| Compound | Method | Remark | Result |
|---|---|---|---|
| InAlP (In fraction 0.4375)/AlPSb (Sb fraction 0.3125) heterojunction, strained to In₀.₅₆₂₅Al₀.₄₃₇₅P (001) | HSE06 with spin–orbit coupling | - | ΔEv (In₀.₄₃₇₅Al₀.₅₆₂₅P relative to AlP₀.₆₈₇₅Sb₀.₃₁₂₅) -0.601 eV; calculated band gap Eg of In₀.₄₃₇₅Al₀.₅₆₂₅P 2.086 eV; calculated band gap Eg of AlP₀.₆₈₇₅Sb₀.₃₁₂₅ 1.438 eV |
| Sr₀.₅Pb₀.₅Sn₀.₅Ti₀.₅O₃/BaSn₀.₇₅Ge₀.₂₅O₃ heterojunction, strained to KNbO₃ (001) | a dielectric-dependent hybrid with spin–orbit coupling | - | ΔEv (Sr₀.₅Pb₀.₅Sn₀.₅Ti₀.₅O₃ relative to BaSn₀.₇₅Ge₀.₂₅O₃) 0.976 eV; calculated band gap Eg of Sr₀.₅Pb₀.₅Sn₀.₅Ti₀.₅O₃ 3.814 eV; calculated band gap Eg of BaSn₀.₇₅Ge₀.₂₅O₃ 2.924 eV |
| LaSc0.5In0.5O3/Ba0.5Pb0.5ZrO3 on LaSc0.5In0.5O3(001) | a dielectric-dependent hybrid with spin–orbit coupling | - | ΔEv (LaSc₀.₅In₀.₅O₃ relative to Ba₀.₅Pb₀.₅ZrO₃) -0.536 eV; calculated band gap Eg of LaSc₀.₅In₀.₅O₃ 6.361 eV; calculated band gap Eg of Ba₀.₅Pb₀.₅ZrO₃ 4.193 eV |
| Sr₀.₅Ca₀.₅SnO₃/KTa₀.₅Nb₀.₅O₃ heterojunction, strained to SrTiO₃ (001) | a dielectric-dependent hybrid with spin–orbit coupling | - | ΔEv (Sr₀.₅Ca₀.₅SnO₃ relative to KTa₀.₅Nb₀.₅O₃) -0.515 eV; calculated band gap Eg of Sr₀.₅Ca₀.₅SnO₃ 4.999 eV; calculated band gap Eg of KTa₀.₅Nb₀.₅O₃ 3.378 eV |
| GaAs/MgS on MgS(110) | HSE06 with spin–orbit coupling | - | ΔEv (GaAs relative to MgS) 2.69 eV; calculated band gap Eg of GaAs 1.31 eV; calculated band gap Eg of MgS 4.54 eV |
| β-Ga₂O₃/β-(In₀.₁₂₅Ga₀.₈₇₅)₂O₃ heterojunction, strained to β-AlIn₀.₅Ga₀.₅O₃ (010) | a dielectric-dependent hybrid with spin–orbit coupling | this method failed a lab check: barrier for holes | ΔEv (β-Ga2O3 relative to β-(In0.125Ga0.875)2O3) 0.0462 eV |
| KNbO₃/Y₀.₅Bi₀.₅ScO₃ heterojunction, strained to KTaO₃ (001) | a dielectric-dependent hybrid with spin–orbit coupling | - | ΔEv (KNbO₃ relative to Y₀.₅Bi₀.₅ScO₃) -0.718 eV; calculated band gap Eg of KNbO₃ 2.902 eV; calculated band gap Eg of Y₀.₅Bi₀.₅ScO₃ 4.199 eV |
| BiInO₃/La₀.₅Bi₀.₅ScO₃ heterojunction, strained to BiInO₃ (001) | a dielectric-dependent hybrid with spin–orbit coupling | - | ΔEv (BiInO₃ relative to La₀.₅Bi₀.₅ScO₃) 0.166 eV; calculated band gap Eg of BiInO₃ 3.432 eV; calculated band gap Eg of La₀.₅Bi₀.₅ScO₃ 3.854 eV |
| β-Al1.5In0.5O3/β-Al0.5In0.25Ga1.25O3 on β-Al1.5In0.5O3(−201) | a dielectric-dependent hybrid with spin–orbit coupling | this method failed a lab check: barrier for holes | ΔEv (β-Al₁.₅In₀.₅O₃ relative to β-Al₀.₅In₀.₂₅Ga₁.₂₅O₃) -0.208 eV |
| β-(Al₀.₇₅In₀.₂₅)₂O₃/β-(Al₀.₁₂₅Ga₀.₈₇₅)₂O₃ heterojunction, strained to β-Ga₂O₃ (010) | a dielectric-dependent hybrid with spin–orbit coupling | this method failed a lab check: barrier for holes | ΔEv (β-(Al0.75In0.25)2O3 relative to β-(Al0.125Ga0.875)2O3) -0.259 eV |
| β-Al0.75In0.5Ga0.75O3/β-Al1.5In0.25Ga0.25O3 on β-Ga2O3(−201) | a dielectric-dependent hybrid with spin–orbit coupling | this method failed a lab check: barrier for holes | ΔEv (β-Al₀.₇₅In₀.₅Ga₀.₇₅O₃ relative to β-Al₁.₅In₀.₂₅Ga₀.₂₅O₃) 0.492 eV |
| KTaO3/SrHfO3 on KTaO3(001) | a dielectric-dependent hybrid with spin–orbit coupling | - | ΔEv (KTaO₃ relative to SrHfO₃) 0.172 eV; calculated band gap Eg of KTaO₃ 3.775 eV; calculated band gap Eg of SrHfO₃ 6.313 eV |
| K₀.₅Ag₀.₅NbO₃/KTa₀.₅Nb₀.₅O₃ heterojunction, strained to K₀.₅Ag₀.₅NbO₃ (001) | a dielectric-dependent hybrid with spin–orbit coupling | - | ΔEv (K₀.₅Ag₀.₅NbO₃ relative to KTa₀.₅Nb₀.₅O₃) 0.377 eV; calculated band gap Eg of K₀.₅Ag₀.₅NbO₃ 2.731 eV; calculated band gap Eg of KTa₀.₅Nb₀.₅O₃ 3.329 eV |
| KTaO₃/Sr₀.₅Pb₀.₅HfO₃ heterojunction, strained to KTaO₃ (001) | a dielectric-dependent hybrid with spin–orbit coupling | - | ΔEv (KTaO₃ relative to Sr₀.₅Pb₀.₅HfO₃) -0.979 eV; calculated band gap Eg of KTaO₃ 3.775 eV; calculated band gap Eg of Sr₀.₅Pb₀.₅HfO₃ 3.877 eV |
| β-Al₁.₂₅In₀.₂₅Ga₀.₅O₃/β-(Al₀.₃₇₅Ga₀.₆₂₅)₂O₃ heterojunction, strained to β-Ga₂O₃ (010) | a dielectric-dependent hybrid with spin–orbit coupling | this method failed a lab check: barrier for holes | ΔEv (β-Al1.25In0.25Ga0.5O3 relative to β-(Al0.375Ga0.625)2O3) -0.148 eV |
| β-Al0.25In0.25Ga1.5O3/β-Al1.25In0.25Ga0.5O3 on β-Ga2O3(001) | a dielectric-dependent hybrid with spin–orbit coupling | this method failed a lab check: barrier for holes | ΔEv (β-Al₀.₂₅In₀.₂₅Ga₁.₅O₃ relative to β-Al₁.₂₅In₀.₂₅Ga₀.₅O₃) 0.230 eV |